Task: estimate the PBEsol, harmonic result for NaPdH2 (P4/mmm).
Answer: ω_upper/ω_lower for the first phonon band gap (PBEsol, 1 if none) 2.23, ZPE (PBEsol) 100.8 meV/atom and S_vib (298 K, PBEsol) 77.6 J/(mol K)